First-principles data

Compound	Symmetry	Functional	Result
LaAuGa₃	I-4m2, No. 119	r2SCAN	ε_2^inter(0.5 eV) 27; ε_2^inter(0.75 eV) 35; ε_2^inter(1 eV) 45; ε_2^inter(1.25 eV) 32; ε_2^inter(1.5 eV) 25; ε_2^inter(2 eV) 31
Nb4WIr5	P4/mmm	r2SCAN	ε_2^inter(0.5 eV) 43; ε_2^inter(0.75 eV) 24; ε_2^inter(1 eV) 16; ε_2^inter(1.25 eV) 10; ε_2^inter(1.5 eV) 12; ε_2^inter(2 eV) 26
CaPd₂Zn₂	I4/mmm, No. 139	r2SCAN	ε_2^inter(3 eV) 5.8; ε_2^inter(5 eV) 4.3
Sr2Ag3Zn4In	P-4m2	r2SCAN	ε_2^inter(0.5 eV) 87; ε_2^inter(0.75 eV) 49; ε_2^inter(1 eV) 34; ε_2^inter(1.25 eV) 31; ε_2^inter(1.5 eV) 22; ε_2^inter(2 eV) 11
Pd₅Bi₂Se₂	C2/m, No. 12	r2SCAN	ε_2^inter(0.5 eV) 48; ε_2^inter(0.75 eV) 43; ε_2^inter(1 eV) 33; ε_2^inter(1.25 eV) 27; ε_2^inter(1.5 eV) 25; ε_2^inter(2 eV) 19
Y₂Pd₅Zn₂In	P4/mbm, No. 127	r2SCAN	ε_2^inter(0.5 eV) 73; ε_2^inter(0.75 eV) 40; ε_2^inter(1 eV) 34; ε_2^inter(1.25 eV) 32; ε_2^inter(1.5 eV) 25; ε_2^inter(2 eV) 15
BiSn₄Te₇	P-3m1, No. 164	r²SCAN+rVV10	ε_2^inter(3 eV) 23; ε_2^inter(5 eV) 4.3
Ca₂AlSi	P2₁/m, No. 11	r2SCAN	ε_2^inter(3 eV) 11; ε_2^inter(5 eV) 6.0
Sm₂CdGe₂	P4/mbm, No. 127	r2SCAN	ε_2^inter(3 eV) 20; ε_2^inter(5 eV) 8.2
SrPdAgSi₂	I-4m2, No. 119	r2SCAN	ε_2^inter(0.5 eV) 39; ε_2^inter(0.75 eV) 27; ε_2^inter(1 eV) 17; ε_2^inter(1.25 eV) 15; ε_2^inter(1.5 eV) 13; ε_2^inter(2 eV) 9.1
Ti4N3S	P63/mmc	r2SCAN	ε_2^inter(3 eV) 4.9; ε_2^inter(5 eV) 8.3
LaNiBi₂	P4/nmm, No. 129	r²SCAN+rVV10	ε_2^inter(3 eV) 11; ε_2^inter(5 eV) 9.5